Computed values

formula; functional; result
iridium(111)/zirconium dodecaboride (111) stack; r2SCAN+rVV10; "separation work 5.53 J m-2; shortest interfacial contact distance 2.18 Å; ΔΦ (Ir relative to ZrB12) -0.453 eV"
chromium(100)/Ni2In3(10-10) stack, coincidence cell 3; r2SCAN+rVV10; "separation work 2.62 J m-2; shortest interfacial contact distance 2.42 Å; ΔΦ (Cr relative to Ni2In3) -0.488 eV"